* CuNb3 (P4/nmm, #129): PET-OMat-S (machine-learned potential) elastic stiffness c44 11.76 GPa, isotropic Poisson ratio (VRH) 0.427, polycrystalline longitudinal elastic wave velocity vl 4.798 km/s, transverse sound velocity vt of the polycrystalline aggregate 1.707 km/s, θD from the mean sound velocity 225.1 K
* K (potassium) (Im-3m, #229): LAK (remark: from a calculation that gave no moduli) elastic stiffness c44 2.4 GPa, elastic stiffness c66 2.4 GPa [expt.: C44 = 1.88 GPa (cubic, single crystal, 295 K)]